First-principles data

formula, space group, system, theory, Eu isomer shift relative to EuF3 [mm/s], e²qQ for Eu [mm/s], zz component of the Eu electric-field-gradient tensor in its principal axis system [×10²¹ V/m²], EFG asymmetry parameter η at the Eu site
EuAl2O(BO3)2, R32, Mössbauer signal from 151Eu nuclei, r²SCAN, -14.3, -16.90, -13.5, 0.00